## PtIrRuTa (space group Pmmm, No. 47)
r2SCAN meta-GGA results
conventional cell volume (4 atoms): 59.44 Å³

## NiAs-type MgTe (space group P63/mmc)
TPSS results
conventional cell volume (4 atoms): 106.2 Å³
volume per atom: 26.56 Å³

## AgZn2 (space group Fd-3m)
r2SCAN meta-GGA results
conventional cell volume (24 atoms): 359.5 Å³

## Co2TeO3Cl2 (space group P2_1/m, No. 11)
r2SCAN+U+rVV10 results
conventional cell volume (16 atoms): 263.5 Å³
volume per atom: 16.47 Å³

## RhIrMo6 (space group Pm-3, No. 200)
AM05 results
conventional cell volume: 119.3 Å³
number of formula units Z: 1

## Hf2WO6 (space group C2, No. 5)
HSE06 hybrid DFT results
conventional cell volume (Z = 2): 409.0 Å³

## NiCo4Si10 (space group C2/m, No. 12)
GFN1-xTB (tight binding) results
conventional cell volume: 415.4 Å³
number of atoms in the cell: 30

## Zr2YNaO6 (space group Amm2, No. 38)
PET-OMat-S (machine-learned potential) results
conventional cell volume (Z = 2): 285.5 Å³